Computed values

| formula | symmetry | functional | result |
|---|---|---|---|
| Fr₅H₃Br₂ | C2/m, no. 12 | r²SCAN+rVV10 | volume of the conventional unit cell (Z = 2) 798.6 Å³ |
| CdZnO2 | P3m1 | PET-OMat-S (machine-learned potential) | volume of the conventional unit cell 58.49 Å³; number of formula units Z 1 |
| AlInSrO₄ | P2₁2₁2₁, no. 19 | r²SCAN | volume of the conventional unit cell (Z = 4) 369.0 Å³ |
| CaSrPb2O6 | P4/mmm | MACE-MPA-0 (machine-learned potential) | volume of the conventional unit cell 154.9 Å³; number of atoms in the cell 10; volume per atom 15.49 Å³ |
| Zn5FeScO8 | R3m | r²SCAN+U | volume of the conventional unit cell (hexagonal axes) 525.1 Å³; number of atoms in the cell 45; volume per atom 11.67 Å³ |
| CdTi3N2 | P63/mmc | LDA | volume of the conventional unit cell (12 atoms) 144.8 Å³ |
| Sn₂RbBr₅ | I4/mcm, no. 140 | PBEsol | volume of the conventional unit cell 1003 Å³; number of atoms in the cell 32 |
| In₂CdGeSb₂As₂ | Fmm2, no. 42 | HSE06 | volume of the conventional unit cell 957.3 Å³; number of atoms in the cell 32 |